Calculated properties

DFT-r2SCAN predicts that YRhPt2Si2 (space group P-3m1, trigonal) has an E above hull of 57 meV/atom, a cohesive energy per atom of 6.12 eV atom⁻¹, a density of states at the Fermi level of 0.31 per eV per atom, a band value of the electronic specific heat coefficient of 4.44 mJ/(mol K²), a density of 10.62 g/cm³ and a ΔHf (incl. SOC) of -1.065 eV atom⁻¹.
DFT-r2SCAN gives Sc2PtSi2 (space group P4/mbm, tetragonal) an E above hull of 2 meV/atom, a cohesive energy per atom of 5.73 eV atom⁻¹, a density of states at the Fermi level of 0.37 per eV per atom, a band value of the electronic specific heat coefficient of 4.40 mJ/(mol K²), a density of 6.77 g/cm³ and a ΔHf (incl. SOC) of -1.116 eV atom⁻¹.
r2SCAN+rVV10 gives Ba2Bi2S5 (space group C2/m, monoclinic) a molar heat capacity at constant volume at 50 K of 93.6 J/(mol K), a molar heat capacity at constant volume at 100 K of 162.0 J/(mol K), a molar heat capacity at constant volume at 200 K of 204.3 J/(mol K), a molar heat capacity at constant volume at 298 K of 215.1 J/(mol K), a molar heat capacity at constant volume at 600 K of 222.3 J/(mol K) and a molar heat capacity at constant volume at 1000 K of 223.2 J/(mol K).
r2SCAN+rVV10, harmonic gives Pt3Te8 (space group R-3) a r2SCAN first phonon gap ω_top/ω_bottom (no gap = 1) of 1, a r2SCAN-calculated energy of zero-point motion of 19.5 meV/atom and a r2SCAN vibrational entropy at 298 K of 484 J/(mol K).
PBEsol+DMFT predicts that CoReSe4 (space group Cmmm, orthorhombic) has an electronic specific heat coefficient of 16.302 mJ/(mol K²).
DFT-r2SCAN predicts that Ag5MgS4 (space group Immm, orthorhombic) has an E above hull of 78 meV/atom, a cohesive energy per atom of 3.14 eV atom⁻¹, a density of states at the Fermi level of 0.38 per eV per atom, a band value of the electronic specific heat coefficient of 8.9 mJ/(mol K²) and a density of 5.94 g/cm³.
PBEsol+DMFT predicts that Co2AlGe (space group Fm-3m, cubic) has an electronic specific heat coefficient of 25.116 mJ/(mol K²).
DFT-r2SCAN gives La3Ag2Sn4 (space group C2/m, monoclinic) an E above hull of 22 meV/atom, a cohesive energy per atom of 4.11 eV atom⁻¹, a density of states at the Fermi level of 0.38 per eV per atom, a band value of the electronic specific heat coefficient of 8.10 mJ/(mol K²), a density of 7.28 g/cm³ and a ΔHf (incl. SOC) of -0.714 eV atom⁻¹.
r2SCAN+rVV10 predicts that glassy (SnO2)0.59(Ga2O3)0.156(SiO2)0.139(ZnO)0.116 (remark: a learned potential made the glass) has a vibrational entropy at 300 K of 2.27 k_B per atom and a zero-point vibrational energy of 73.3 meV/atom.
DFT-r2SCAN gives NbW (space group Cmmm) a wavenumber of the lowest-lying optical phonon at the Brillouin zone centre (negative if imaginary) of 170.9 cm-1, an αV/3 (300 K) of 5.522 ppm/°C, a Grüneisen parameter at 300 K of 1.716, a CP(T = 300 K) of 48.22 J/(mol K) and a S_298.15 of 63.64 J/(mol K).
PBEsol+DMFT gives LaCo2Ga (space group R-3m, rhombohedral) an electronic specific heat coefficient of 22.716 mJ/(mol K²).
DFT-r2SCAN predicts that MgSc2In (space group Fm-3m, cubic) has a wavenumber of the lowest-lying optical phonon at the Brillouin zone centre (negative if imaginary) of 157.7 cm-1, an αV/3 (300 K) of 12.62 ppm/°C, a Grüneisen parameter at 300 K of 1.385, a CP(T = 300 K) of 97.44 J/(mol K) and a S_298.15 of 136.64 J/(mol K).
DFT-r2SCAN gives TaW3 (space group Cmmm, orthorhombic) an E above hull of 38 meV/atom, a cohesive energy per atom of 8.02 eV atom⁻¹, a density of states at the Fermi level of 0.37 per eV per atom, a band value of the electronic specific heat coefficient of 3.48 mJ/(mol K²), a density of 18.62 g/cm³ and a ΔHf (incl. SOC) of -0.057 eV atom⁻¹.
DFT-r2SCAN gives Cu4Zn8Sn (space group I4/mmm, tetragonal) an E above hull of 91 meV/atom, a cohesive energy per atom of 2.37 eV atom⁻¹, a density of states at the Fermi level of 0.30 per eV per atom, a band value of the electronic specific heat coefficient of 9.1 mJ/(mol K²), a density of 7.97 g/cm³ and a ΔHf (incl. SOC) of -0.015 eV atom⁻¹.
In the lab, SnO2 (P42/mnm) shows a heat capacity of 52.59 J/(mol K) (cassiterite, 298 K). r2SCAN, harmonic, at constant volume predicts that rutile SnO2 (space group P42/mnm) has an isochoric heat capacity at 298 K from r2SCAN harmonic lattice dynamics of 55.2 J/(mol K).
DFT-r2SCAN gives ordered Sn0.125Si0.875 (space group Amm2, orthorhombic) a wavenumber of the lowest-lying optical phonon at the Brillouin zone centre (negative if imaginary) of 69.42 cm-1, an αV/3 (300 K) of 3.273 ppm/°C, a Grüneisen parameter at 300 K of 0.542, a CP(T = 300 K) of 20.54 J/(mol K) and a S_298.15 of 21.61 J/(mol K).
DFT-r2SCAN gives Y2PtSi3 (space group P6/mmm) an E above hull of 0.0 meV/atom, a cohesive energy per atom of 5.74 eV atom⁻¹, a density of states at the Fermi level of 0.36 per eV per atom, a band value of the electronic specific heat coefficient of 5.10 mJ/(mol K²), a density of 6.49 g/cm³ and a ΔHf (incl. SOC) of -1.084 eV atom⁻¹.
DFT-r2SCAN gives SrMgAg (space group Pnma, orthorhombic) an E above hull of 0.0 meV/atom, a cohesive energy per atom of 2.36 eV atom⁻¹, a density of states at the Fermi level of 0.57 per eV per atom, a band value of the electronic specific heat coefficient of 4.05 mJ/(mol K²) and a density of 4.37 g/cm³.
DFT-r2SCAN predicts that V4GaAlN2 (space group P-6m2, hexagonal) has an E above hull of 46 meV/atom, a cohesive energy per atom of 5.22 eV atom⁻¹, a density of states at the Fermi level of 0.56 per eV per atom, a band value of the electronic specific heat coefficient of 10.64 mJ/(mol K²) and a density of 5.86 g/cm³.
DFT-r2SCAN predicts that ScIn(PO4)2 (space group I-4m2) has a S_vib(50 K) of 7 J/(mol K), a S_vib(100 K) of 36 J/(mol K), a S_vib(200 K) of 113 J/(mol K), a S_vib(298 K) of 181 J/(mol K), a S_vib(600 K) of 342 J/(mol K) and a S_vib(1000 K) of 481 J/(mol K).
PET-OMAD-S (machine-learned potential) gives ZnGeO3 ilmenite an αV/3 (300 K) of 7.221 ppm/°C, a Grüneisen parameter at 300 K of 1.215, a CP(T = 300 K) of 94.65 J/(mol K) and a S_298.15 of 89.85 J/(mol K).
DFT-r2SCAN predicts that Ti5IrZn2 (space group I4/mmm, tetragonal) has an E above hull of 40 meV/atom, a cohesive energy per atom of 4.58 eV atom⁻¹, a density of states at the Fermi level of 0.62 per eV per atom, a band value of the electronic specific heat coefficient of 11.60 mJ/(mol K²), a density of 7.53 g/cm³ and a ΔHf (incl. SOC) of -0.401 eV atom⁻¹.
DFT-r2SCAN gives Sr2Au5Zn2 (space group P4/mmm, tetragonal) an E above hull of 106 meV/atom, a cohesive energy per atom of 3.16 eV atom⁻¹, a density of states at the Fermi level of 0.27 per eV per atom, a band value of the electronic specific heat coefficient of 5.76 mJ/(mol K²), a density of 11.02 g/cm³ and a ΔHf (incl. SOC) of -0.515 eV atom⁻¹.
DFT-r2SCAN predicts that Ti5Zn6In (space group Immm, orthorhombic) has an E above hull of 77 meV/atom, a cohesive energy per atom of 3.09 eV atom⁻¹, a density of states at the Fermi level of 0.40 per eV per atom, a band value of the electronic specific heat coefficient of 11.4 mJ/(mol K²) and a density of 6.52 g/cm³.